Computed values

Compound, Symmetry, Theory, n(Y 4d) per atom summed over filled states, Y 4d-band center vs. VBM (occupied states) [eV], n(Nb 4d) per atom summed over filled states, Nb 4d-band center vs. VBM (occupied states) [eV], n(Te 5s) per atom summed over filled states, Te 5s-band center vs. VBM (occupied states) [eV]
orthorhombic YNbO2(TeO3)2, #64, r2SCAN meta-GGA, 1.1, -3.49, 2.5, -3.81, 1.4, -8.34